First-principles data

Task: estimate the r²SCAN result for tetragonal ZnCu3Ca2P4 (P-4m2, #115).
Answer: plasma frequency 4.60 eV, rms Fermi velocity 10.2 ×10⁵ m/s, resistivity times mean free path 25.6 ×10⁻¹⁶ Ω m², lowest plasma frequency 0.85 eV, highest plasma frequency 5.60 eV and resistivity times mean free path along best axis 17.5 ×10⁻¹⁶ Ω m²

Task: estimate the r2SCAN+rVV10 with HSE06 band edges result for α-BaCu2S2(101) on cubic Ge(111).
Answer: valence offset (film less substrate) -1.02 eV and conduction offset (film less substrate) 0.34 eV

Q: What does r²SCAN give for tetragonal Au2AgMg2 (P4/mbm, #127)?
A: The formation energy is -0.42 eV/atom.

Task: estimate the GGA-PBEsol result for In5GaP6 (P31m).
Answer: lowest optical phonon at the zone centre (negative if imaginary) 52.88 cm⁻¹

Task: estimate the r²SCAN result for tetragonal Ag2Au4YLa5 (I4mm, #107).
Answer: lowest optical phonon at the zone centre (negative if imaginary) 13.53 cm⁻¹

Q: What does r²SCAN give for Na2Cr2O7·2H2O (P21)?
A: The electron density of states mass is 16 m_e, the effective density of conduction states at 300 K is 1.5e+21 per cm³, the distance to the next conduction band is 0.00 eV, the hole density of states mass is 27 m_e, the effective density of valence states at 300 K is 3.6e+21 per cm³ and the distance to the next valence band is 0.00 eV.

Q: What does r²SCAN give for the (110) surface of Zr6ON2 (Pnnm)?
A: The surface energy is 2.01 J/m2.

Task: estimate the r2SCAN with HSE06 band edges result for Si_{Ga} in triclinic GaLu5S9 (P-1, #2) (in the growth that favours it most).
Answer: formation energy with Fermi level at valence band top (charge +1) -1.40 eV, formation energy with Fermi level at valence band top (charge 0) 1.31 eV and formation energy with Fermi level at valence band top (charge -1) 4.34 eV

Q: What does HSE06 with spin–orbit coupling give for HfZr2Pd4As4 (Pm)?
A: The undoped conductivity over relaxation time (third, 300 K) is 13 ×10¹⁸ per Ω m s, the undoped conductivity over relaxation time (third, 600 K) is 14 ×10¹⁸ per Ω m s and the undoped conductivity over relaxation time (third, 900 K) is 15 ×10¹⁸ per Ω m s.

Task: estimate the r²SCAN result for tetragonal Al3GaNi4 (P4/mmm, #123).
Answer: electrons per atom (filled shells, Al 3p) 2.4 and band centre from the Fermi level (filled shells, Al 3p) -4.61 eV

Task: estimate the r2SCAN+rVV10 result for bcc Na(100) covered by cubic YPt3(111), lattice match 3.
Answer: work of separation 1.57 J/m², shortest distance across 2.78 Å and contact potential 1.71 eV

Q: What does PBEsol+SOC give for the (110) surface of MoFe2Al (Fm-3m) (10.2 Å film) (remark: not the ground state)?
A: The density of states within about 0.2 eV of the Fermi level is 0.757 states/eV per atom, the largest spin moment on one atom is 0.720 μB and the largest orbital moment on one atom, in size is 0.029 μB.

Q: What does PBEsol+U give for trigonal MnCaF6 (P312, #149) (remark: doubtful)?
A: The mean electron effective mass is 4.71 m_e.

Task: estimate the r2SCAN+rVV10 result for CuAu-ordered copper aluminum diselenide.
Answer: isochoric specific heat at 298 K 0.373 J/(g K)

Q: What does r²SCAN give for VMnFeSn (F-43m) (remark: doubtful: a missing or small moment may come from starting with too little spin, or none)?
A: The lowest optical phonon at the zone centre (negative if imaginary) is 182.3 cm⁻¹.

Task: estimate the r²SCAN result for orthorhombic OsLuB2 (Pnma, #62).
Answer: mean interband ε2 from 800 to 2500 nm 24